According to r2SCAN, an aluminum–vacancy defect pair (Al_Zn–Va_Ga) in monoclinic ZnGaInO4 (space group P2/m, no. 10) (chemically ordered alloy) (remark: Al_Zn–v_Ga(-2) can rearrange into a lower defect; Al_Zn–v_Ga can rearrange into a lower defect) has a metastable (-/2-) level relative to the valence band maximum of 0.68 eV.
At the r2SCAN level, LaYCdZn (space group P4mm) shows a ρ_calc of 6.425 g/cc, an average nearest-neighbor distance of 3.149 Å, a cell parameter a of 3.687 Å, a c lattice constant of 7.710 Å and a mean distance between the cadmium site and the 13 closest atoms of 3.453 Å.
At the r2SCAN level, monoclinic Au2AgPd6 (space group C2/m, no. 12) shows a ρ × λ (worst axis) of 13.9 ×10⁻¹⁶ Ω m².
At the r2SCAN+rVV10 level, Sr4SnI4 (space group C2/m) shows an occupation n_5s per Sn atom of 1.7, an occupied Sn 5s band centre relative to the VBM of -6.47 eV, an occupation n_5p per Sn atom of 4.6, an occupied Sn 5p band centre relative to the VBM of -0.89 eV, an occupation n_5p per I atom of 5.7 and an occupied I 5p band centre relative to the VBM of -4.73 eV.